Ta2Se5 in #166 by r2SCAN+rVV10 → theoretical E_g 0.0 eV
Al2TiBr8 in #58 by r2SCAN+U+rVV10 shifted to the HSE06 gap → long-wavelength refractive index 1.83, high-frequency dielectric constant 3.33, RI at 589 nm 1.86, static electronic birefringence 0.058, 589 nm birefringence 0.067, Abbe value 32
CuO in F-43m, -1.2% uniaxial strain along [110] by MACE-MPA-0 (machine-learned potential) → lowest q = 0 optical phonon frequency ν_opt (minus sign if imaginary) 290.1 1/cm
Ca4Se3S in #13 by r2SCAN+rVV10 → average Bader charge of Ca 1.50 e, average Bader charge of Se -1.49 e, average Bader charge of S -1.53 e
BaU2O7 in I41/amd, holes by r2SCAN with spin–orbit coupling (remark: The holes are so heavy that they may hop rather than move in bands, which the calculation assumes) → maximum S²σ/τ at 300 K 9.8 ×10¹⁰ W/(m K² s), maximum S²σ/τ at 600 K 11 ×10¹⁰ W/(m K² s), maximum S²σ/τ at 900 K 11 ×10¹⁰ W/(m K² s)
U2TaS6 in #14 by DFT-r2SCAN → magnetic moment per atom 0.0 μB per atom
Co4Ti3Al in #229 by PET-OMat-S (machine-learned potential) → volume 13 A^3/atom
Tl2BaMnBr6 in #14 by r2SCAN+U+rVV10 → formation energy from the elements -1.5 eV per atom
CrTeS in #156 by r2SCAN+rVV10 → modulus of rigidity 15.5 GPa, Young's modulus E 41.0 GPa, lateral contraction ratio ν 0.32, mass per unit volume 5.32 g/cm3, hydrostatic bulk modulus 33.4 GPa, universal anisotropy index A^U 2.1
InSn4Bi in C2/m by DFT-r2SCAN → N(E_F) 0.48 per eV per atom
IrNi3CuAl5 in P4mm, (110) surface, 4.1 Å film by r2SCAN+rVV10 → mean density of states in a window of roughly ±0.2 eV centred on E_F 0.540 states/eV per atom
lanthanum hafnium aluminum oxide glass (Hf/(La+Hf+Al) = 0.33, Al/(La+Hf+Al) = 0.27) by r2SCAN+rVV10 (remark: a learned potential made the glass) → specific heat capacity in the harmonic approximation at 100 K 0.150 J g⁻¹ K⁻¹, specific heat capacity in the harmonic approximation at 150 K 0.220 J g⁻¹ K⁻¹, specific heat capacity in the harmonic approximation at 200 K 0.274 J g⁻¹ K⁻¹, specific heat capacity in the harmonic approximation at 250 K 0.313 J g⁻¹ K⁻¹, specific heat capacity in the harmonic approximation at 300 K 0.343 J g⁻¹ K⁻¹, specific heat capacity in the harmonic approximation at 400 K 0.380 J g⁻¹ K⁻¹
NaIn4I5 in #166, (0001) plane strained biaxially by +1.2% by DFT-PBEsol → theoretical minimum direct band gap 1.123 eV
alpha-quartz GeO2, Si atom occupying a Ge lattice site neighboring a F atom occupying an O lattice site by DFT-HSE06 (remark: F_O–Si_Ge(-1) has rearranged away from the named sites) → complex binding energy (energy released on pairing) for Fermi energy at the conduction band edge -0.34 eV
Y4GaGeN in #63 by DFT-r2SCAN → reflectivity at 450 nm 39 %, reflectivity at 550 nm 41 %, reflectivity at 633 nm 49 %, reflectivity at 650 nm 50 %
NbRh5Zn2 in I4/mmm by DFT-r2SCAN → abs. cross section per particle volume (small sphere in water, 400–700 nm) 8.0 μm²/μm³, abs. cross section per particle volume (small sphere in water, 700–1350 nm) 3.1 μm²/μm³
GaAl2N3 in #8, for T = 300 K by DFT-r2SCAN → median MFP of heat-carrying phonons 620 nm, median v_g of heat-carrying phonons 5.0 km/s, median phonon scattering time for heat-carrying modes 100 ps
BaRh6Si4 in #187 by DFT-r2SCAN → Im ε_inter at ħω = 0.5 eV 27, Im ε_inter at ħω = 0.75 eV 34, Im ε_inter at ħω = 1 eV 34, Im ε_inter at ħω = 1.25 eV 28, Im ε_inter at ħω = 1.5 eV 25, Im ε_inter at ħω = 2 eV 26
MgHfNi2 in #225 by DFT-r2SCAN → volume 15 A^3/atom
PrPS4 in #142 by DFT-r2SCAN → electric field gradient V_zz at P -0.30 ×10²¹ V/m², η_Q(P) 0.61
La2AgP2O in #12, for T = 300 K by DFT-r2SCAN → phonon thermal conductivity 2.8 W/m-K, monoisotopic lattice thermal conductivity 2.8 W/m-K, κ_ph with boundary scattering for 100 nm grains 2.0 W/m-K, phonon thermal diffusivity 1.6 mm²/s, C_V per unit volume 1.79 MJ/(m³ K), heat-capacity-weighted mean anharmonic linewidth relative to frequency (%) 2.2
YCuZnSi2 in #119 by DFT-r2SCAN → electric field gradient V_zz at Zn -2.40 ×10²¹ V/m², η_Q(Zn) 0.00, Zn quadrupolar coupling constant C_Q (absolute value) 7.08 MHz, frequency of the uppermost Zn NQR line 2.12 MHz, electric field gradient V_zz at Si 1.84 ×10²¹ V/m², η_Q(Si) 0.42
K2Mn3F8 in C2/m by r2SCAN+U → theoretical E_g 3.2 eV
BaCaPb (100) in #129, t_film = 10.5 Å by N12-SX → valence band maximum below the vacuum level 2.4 eV
V3Sn(110) (Pm-3n) grown on AlSb(110) (F-43m) by r2SCAN+rVV10 (remark: this method failed a lab check: work of separation) → ideal work of separation (W_sep) 3.43 J/m2
Y2Ge2Bi in #127, neutral Ge monovacancy, supercell size: 30 atoms by DFT-r2SCAN → mean density of states in a window of roughly ±0.4 eV centred on E_F 0.467 states/eV per atom
Ta2CN in #187 by v2-sregTM → mean density of states in a window of roughly ±0.4 eV centred on E_F 0.512 states/eV per atom
K3ErCl6 in P21/c by r2SCAN+rVV10 → elastic tensor component C44 8.9 GPa, elastic tensor component C55 7.6 GPa, elastic tensor component C66 10.6 GPa, elastic tensor component C15 0.0 GPa, elastic tensor component C25 0.7 GPa, elastic tensor component C35 0.3 GPa
VO2 in #2 by r2SCAN+U → effective electron mass at 24° to the a direction 2.1 m_0, effective mass m_n* for electrons 17° away from [011] 2.3 m_0, effective mass m_n* for electrons 22° away from [1−10] 7.1 m_0
GdRh3Si2 in P6/mmm by DFT-r2SCAN → average Bader charge of Gd 1.71 e, average Bader charge of Rh -0.95 e, average Bader charge of Si 0.57 e
RhSi3P3 in #4 by DFT-r2SCAN → powder d_eff 28.4 pm/V, d_max for E(2ω) ∥ E(ω) 49.2 pm/V, Miller coefficient 0.010 pm/V
β-Ga2O3/β-(AlxGa1−x)2O3 (x = 0.75) heterostructure (substrate: β-Al1.25Ga0.75O3(010)) by a dielectric-dependent hybrid with spin–orbit coupling → conduction band offset of the second layer with respect to the first layer 1.58 eV, theoretical band gap of the first layer 5.26 eV, theoretical band gap of the second layer 7.00 eV